EuAuAs (P6₃/mmc)
functional: r2SCAN+U, with Eu²⁺ and U = 5 eV
bottom of the unoccupied 4f states (r2SCAN+U): 8.7 eV
highest filled 4f level in r2SCAN+U: -1.7 eV